DFT results

| Compound | Symmetry | System | Method | γ [mJ/(mol K²)] | expt. |
|---|---|---|---|---|---|
| FeRuB$_2$ | Imm2 | - | PBEsol+DMFT | 5.348 | - |
| NiCo$_3$ | Pm$\bar{3}$m | lattice fixed to that of MoCo$_3$ | PBEsol+DMFT | 103.48 | - |
| TiC | P6$_3$/mmc | - | PBEsol+DMFT | 1.376 | TiC (B1 (NaCl type), Fm-3m): Sommerfeld coefficient = 0.51 mJ/(mol K²) |
| FeCo$_3$Ga$_4$ | P4/mmm | - | PBEsol+DMFT | 39.464 | - |